Computed values

Mg$_{2}$Pd$_{2}$Sn (Immm, #71) / r²SCAN / colour CIELAB (L*): 77 / colour CIELAB (a*): 3 / colour CIELAB (b*): 1 / colour CIELAB (C*): 3
monoclinic ZrO$_{2}$ (P2$_{1}$/c, #14), Cl-on-O substitution neighboring an O vacancy / r²SCAN / metastable transition level above valence band (+4/+3): -0.55 eV
Cu$_{2}$MgF$_{6}$ (Pnnm, #58), 300 K / r²SCAN / lattice thermal conductivity within one 100 nm grain (a): 2.6 W/(m K) / lattice thermal conductivity within one 100 nm grain (b): 3.1 W/(m K) / lattice thermal conductivity within one 100 nm grain (c): 4.8 W/(m K)
ZrTiN2 (I41/amd), spin-orbit: if heavy / isotropic Eliashberg theory in r²SCAN / superconducting temperature by isotropic Eliashberg theory: 16.6 K
BaGeTeO6 (P312), O vacancy / r²SCAN with HSE06 band edges (remark: further charges may be stable) / zero phonon line (electron capture at charge +1): 2.63 eV / relaxation energy (electron capture at charge +1): 1.43 eV / mean phonon energy (electron capture at charge +1): 54 meV / lower bound on the Huang Rhys factor (electron capture at charge +1): 26.2 / classical barrier to nonradiative capture (electron capture at charge +1): 0.25 eV / emission peak if radiative (electron capture at charge +1): 1.20 eV
Al$_{5}$P$_{3}$Se$_{3}$ (Pmm2, #25), electrons as charge carriers / r²SCAN with spin–orbit coupling / highest power factor over relaxation time (300 K): 5.9 ×10¹⁰ W/(m K² s) / highest power factor over relaxation time (600 K): 19 ×10¹⁰ W/(m K² s) / highest power factor over relaxation time (900 K): 35 ×10¹⁰ W/(m K² s)
BaRuIrO$_{6}$ (P312, #149) / r²SCAN / elastic constant (C11): 208 GPa / elastic constant (C12): 128 GPa / elastic constant (C13): 56.1 GPa / elastic constant (C33): 96.0 GPa / elastic constant (C44): 32.5 GPa / elastic constant (C15): -14.0 GPa
Tl$_{2}$ZnNp$_{3}$O$_{12}$ (C2/m, #12) / r²SCAN / states at Fermi level with spin-orbit coupling: 0.51 per eV per atom